DFT results

Crystal & Symmetry & Case & Functional & Result \\
\hline
trigonal lanthanum selenide La$_2$Se$_3$ & P$\bar{3}$m1, no. 164 & - & PBEsol & lowest q = 0 optical phonon frequency ν$_{opt}$ (minus sign if imaginary) 67.78 1/cm \\
HfTiC & R3m & - & PET-MAD-S 1.6 (machine-learned potential) & lowest q = 0 optical phonon frequency ν$_{opt}$ (minus sign if imaginary) 183.4 1/cm \\
hexagonal titanium indium germanide Ti$_2$InGe & P6$_3$/mmc, no. 194 & - & r²SCAN & lowest q = 0 optical phonon frequency ν$_{opt}$ (minus sign if imaginary) 67.91 1/cm \\
CaF2-type Ga$_2$Pt & - & strained +1.12% in shear between [110] and [001] & r²SCAN & lowest q = 0 optical phonon frequency ν$_{opt}$ (minus sign if imaginary) 164.2 1/cm \\
CaF2-type NiSi$_2$ & - & - & PBEsol & lowest q = 0 optical phonon frequency ν$_{opt}$ (minus sign if imaginary) 310.0 1/cm; λ$_e$-ph 0.271; mean free path l$_e$ of conduction electrons at 300 K 13.35 nm \\
antifluorite Li2S & Fm-3m & -1% uniaxial strain along [111] & PBEsol & lowest q = 0 optical phonon frequency ν$_{opt}$ (minus sign if imaginary) 337.7 1/cm; average lattice thermal conductivity at 300 K 13.71 W/m·K; lattice thermal conductivity perpendicular to the c axis at 300 K 13.55 W/m·K; lattice thermal conductivity κ$_L$ along c at 300 K 14.05 W/m·K; average lattice thermal conductivity of the isotopically pure crystal at 300 K 14.31 W/m·K \\
willemite-II Si3N4 & I-43d & - & PET-OMAD-S (machine-learned potential) & lowest q = 0 optical phonon frequency ν$_{opt}$ (minus sign if imaginary) 267.3 1/cm \\
tetragonal Ti-Ru-Ta compound TiRu$_2$Ta & P4/mmm, no. 123 & - & PET-OMat-S (machine-learned potential) & lowest q = 0 optical phonon frequency ν$_{opt}$ (minus sign if imaginary) 128.6 1/cm \\
orthorhombic ordered In$_{0.6}$Al$_{0.4}$As$_{0.4}$Sb$_{0.6}$ & Imm2, no. 44 & - & PBE & lowest q = 0 optical phonon frequency ν$_{opt}$ (minus sign if imaginary) 36.75 1/cm \\
tetragonal Sb$_2$AlP$_3$ & I$\bar{4}$m2, no. 119 & - & PBEsol & lowest q = 0 optical phonon frequency ν$_{opt}$ (minus sign if imaginary) -40.56 1/cm \\
trigonal BAlP$_2$ & P3m1, no. 156 & - & PET-MAD-S 1.6+D3(BJ) (machine-learned potential) & lowest q = 0 optical phonon frequency ν$_{opt}$ (minus sign if imaginary) 137.8 1/cm; average lattice thermal conductivity at 300 K 68.97 W/m·K; lattice thermal conductivity perpendicular to the c axis at 300 K 70.21 W/m·K; lattice thermal conductivity κ$_L$ along c at 300 K 66.49 W/m·K; average lattice thermal conductivity of the isotopically pure crystal at 300 K 70.02 W/m·K \\
TiV2CN2 & P-6m2 & - & PBEsol & lowest q = 0 optical phonon frequency ν$_{opt}$ (minus sign if imaginary) 193.8 1/cm \\